{"compound": "C18H34MnN4O14", "space_group": "P-1", "method": "r2SCAN+rVV10", "hole mass (at 7° from b) [m_e]": 27}
{"compound": "radium nickel osmium oxide (RaNiOsO₆)", "space_group": "P312", "method": "r2SCAN+U", "hole mass (in the ab plane) [m_e]": 6.5, "hole mass (along c) [m_e]": 11}
{"compound": "beryllium gallium sulfide (BeGa₂S₄)", "space_group": "I-42m", "method": "r2SCAN", "hole mass (in the ab plane) [m_e]": 1.1, "hole mass (along c) [m_e]": 1.0}
{"compound": "C14H22N2NiO4S4", "space_group": "P-1", "method": "r2SCAN+rVV10", "hole mass (at 26° from [101]) [m_e]": 11, "hole mass (at 19° from [10−1]) [m_e]": 26, "hole mass (at 12° from the normal to the ac plane) [m_e]": 37}